First-principles data

formula & space group & theory & volume of the conventional unit cell (16 atoms) [Å³] & volume per atom [Å³] \\
\hline
chalcopyrite ZnSiP2 & No. 122 & r2SCAN & 302.6 & 18.91 \\